First-principles data

Mo2SiP [P-6m2, #187]
functional: PET-MAD-S 1.6 (machine-learned potential)
volume per atom: 15 Å³/atom

SnSbTe [P-3m1]
functional: DFT (r2SCAN)
volume per atom: 33 Å³/atom

Zn4Te3Se [P-43m, #215]
functional: vdW-DF-cx
volume per atom: 28 Å³/atom

KSnP [P6_3mc, #186]
functional: DFT (PBEsol)
volume per atom: 29 Å³/atom